According to PET-OMat-S (machine-learned potential), MgLuIn3Al3 [P-4m2] has a unit cell volume of 171.5 Å³ and a number of formula units Z of 1.
According to DFT-PBE, AlAg [Cmmm] has a unit cell volume (4 atoms) of 69.14 Å³.
At the DFT (r2SCAN) level, double perovskite Sr$_{2}$CoNbO$_{6}$ [Fm$\bar{3}$m, no. 225] shows a unit cell volume (Z = 4) of 468.0 Å³ and a volume per atom of 11.70 Å³.
At the DFT (r2SCAN) level, Nb$_{2}$Cr$_{3}$Mo intermetallic [R$\bar{3}$m, no. 166] shows a volume of the conventional unit cell (hexagonal axes, 18 atoms) of 263.2 Å³.
At the DFT (r2SCAN) level, Y6Te5Se [C2/m] shows a conventional cell volume (Z = 2) of 686.4 Å³ and a volume per atom of 28.60 Å³.
According to DFT-PBEsol, zincblende mercury(II) selenide has a cell volume V (8 atoms) of 232.1 Å³ and a volume per atom of 29.02 Å³.
According to DFT (r2SCAN), TiO$_{2}$ (titanium(IV) oxide) [C2/m, no. 12] has a unit cell volume (Z = 28) of 981.1 Å³ and a volume per atom of 11.68 Å³.
At the DFT (r2SCAN) level, BaRhSn$_{3}$ intermetallic [I4mm, no. 107] shows a unit cell volume (Z = 2) of 266.1 Å³ and a volume per atom of 26.61 Å³.
At the OFR2 level, Ag2Ga2S3Te [C2] shows a conventional cell volume (16 atoms) of 367.4 Å³ and a volume per atom of 22.96 Å³.
According to DFT-PBEsol, CaMg$_{5}$As$_{4}$ (calcium magnesium arsenide) [P$\bar{3}$m1, no. 164] has a unit cell volume of 219.4 Å³ and a number of atoms in the cell of 10.
At the optPBE-vdW level, ScSeCl [Pmmn, no. 59] shows a cell volume of 153.3 Å³, a number of formula units Z of 2 and a volume per atom of 25.54 Å³.
At the PET-OMat-S+D3(BJ) (machine-learned potential) level, MgSn$_{2}$O$_{3}$ (magnesium tin oxide) [P2$_{1}$/m, no. 11] shows a volume of the conventional unit cell (Z = 2) of 204.4 Å³ and a volume per atom of 17.03 Å³.
According to hybrid DFT (HSE06), CaYZn$_{4}$ intermetallic [Immm, no. 71] has a cell volume (12 atoms) of 255.0 Å³ and a volume per atom of 21.25 Å³.
According to DFT (r2SCAN), CuAlSi$_{2}$O$_{6}$ [C2/c, no. 15] has a cell volume of 398.8 Å³, a number of atoms in the cell of 40 and a volume per atom of 9.970 Å³.
At the PET-OMat-S (machine-learned potential) level, InGa$_{4}$P$_{5}$ (indium gallium phosphide) [I$\bar{4}$m2, no. 119] shows a conventional cell volume of 438.3 Å³ and a number of formula units Z of 2.
According to EAM (force field), Pd$_{5}$AgAu$_{2}$ intermetallic [Cmmm, no. 65] has a unit-cell volume of 248.0 Å³ and a number of formula units Z of 2.
At the PBE+D3(BJ) level, cubic antiperovskite Sr$_{3}$NBi shows a unit-cell volume (Z = 1) of 142.6 Å³.
At the AM05 level, Ca$_{3}$ZnO (calcium zinc oxide) [Pm$\bar{3}$m, no. 221] shows a unit cell volume of 109.9 Å³ and a number of formula units Z of 1.
According to MACE-MPA-0 (machine-learned potential), Au$_{4}$Ag$_{4}$Cd intermetallic [I4/mmm, no. 139] has a cell volume V (Z = 2) of 329.0 Å³ and a volume per atom of 18.28 Å³.
According to DFT (r2SCAN), Ti3WC2N2 [R-3m] has a unit cell volume (hexagonal axes, 24 atoms) of 237.5 Å³ and a volume per atom of 9.898 Å³.
At the MACE-MPA-0 (machine-learned potential) level, MoNbN$_{2}$ (molybdenum niobium nitride) [P321, no. 150] shows a volume of the conventional unit cell (Z = 3) of 133.6 Å³.
According to DFT (LDA), CdGeBi$_{2}$ [I$\bar{4}$2d, no. 122] has a cell volume V (Z = 4) of 527.9 Å³.
According to mBEEF, L12 Pt$_{3}$Ga [Pm$\bar{3}$m, no. 221] has a volume of the unit cell of 57.79 Å³ and a number of formula units Z of 1.
At the DFT (LDA) level, MnGaSi [I4/mmm] shows a unit cell volume of 153.6 Å³ and a number of formula units Z of 4.
At the DFT (r2SCAN) level, AlGe (aluminum germanide) [Cmc2$_{1}$, no. 36] shows a volume of the conventional unit cell of 172.6 Å³, a number of atoms in the cell of 8 and a volume per atom of 21.58 Å³.
According to HSEsol, PtPd2Cu [P4/mmm] has a cell volume (4 atoms) of 55.29 Å³.
At the WC level, MgLaLuSiO$_{6}$ [R3, no. 146] shows a volume of the conventional unit cell (hexagonal axes, Z = 3) of 321.6 Å³.
According to hybrid DFT (HSE06), cubic titanium trialuminide has a conventional cell volume (Z = 1) of 61.95 Å³.
According to r²SCAN+D4, Bi$_{4}$Ge$_{3}$O$_{12}$ (bismuth orthogermanate) [I$\bar{4}$3d, no. 220] has a unit cell volume (76 atoms) of 1154 Å³.
At the AM05 level, MgWSe$_{4}$ (magnesium tungsten selenide) [P2/c, no. 13] shows a cell volume of 280.3 Å³ and a number of formula units Z of 2.
According to PBE+D3(BJ), Hf2SSe3 [P-3m1] has a cell volume V of 283.3 Å³ and a number of atoms in the cell of 12.
At the MACE-MPA-0 (machine-learned potential) level, HfSiS [P4/nmm] shows a unit cell volume (Z = 2) of 99.29 Å³.